Computed values

Y2ZrCo2 in P4/mbm, No. 127 / r2SCAN with spin–orbit coupling / mL(Co) with spins along the c direction: 0.052 μ_B / orbital moment of Co for a-axis magnetisation: 0.051 μ_B
NbMnPt6 in P4/mmm, No. 123 / r2SCAN with spin–orbit coupling / mL(Nb) with spins along the c direction: 0.006 μ_B / orbital moment of Nb for a-axis magnetisation: 0.008 μ_B
LaNiRh4Sn2 in R-3m / r2SCAN with spin–orbit coupling / mL(Ni) with spins along the c direction: 0.048 μ_B / orbital moment of Ni for a-axis magnetisation: 0.059 μ_B
TaNi5Rh2 in Pbam, No. 55 / r2SCAN with spin–orbit coupling / orbital moment of Ta for a-axis magnetisation: -0.005 μ_B / mL(Ta) with spins along the c direction: -0.006 μ_B
ZrMnRhIr in F-43m, No. 216 / r2SCAN with spin–orbit coupling / orbital moment of Mn for a-axis magnetisation: 0.018 μ_B / orbital moment of Rh for a-axis magnetisation: 0.023 μ_B / orbital moment of Ir for a-axis magnetisation: 0.039 μ_B
CoPd3Cu2 in P4/mmm / r2SCAN with spin–orbit coupling / mL(Co) with spins along the c direction: 0.111 μ_B / orbital moment of Co for a-axis magnetisation: 0.089 μ_B
TiCrCo in Imma, No. 74 / r2SCAN with spin–orbit coupling / mL(Cr) with spins along the c direction: -0.013 μ_B / mL(Co) with spins along the c direction: 0.038 μ_B
VFe6Si in P4/mmm, No. 123 / r2SCAN with spin–orbit coupling / mL(V) with spins along the c direction: -0.023 μ_B / orbital moment of V for a-axis magnetisation: -0.024 μ_B